First-principles data

Task: estimate the r2SCAN meta-GGA result for YRhGa3 (space group Pm-3m, no. 221).
Answer: volume 17.4 Å³ per atom